Simulation summary

r²SCAN+rVV10 predicts that Rb3BiPu3S8 (rubidium bismuth plutonium sulfide) [R-3m, No. 166] has a mean atomic volume of 29.6 Å^3/atom.
r²SCAN with HSE06 band edges predicts that a N antisite on the Al site in Al2(CN2)3 [R-3c, No. 167] (equilibrated with the crystal's decomposition phases) has an E_form (EF at midgap) of 6.93 eV.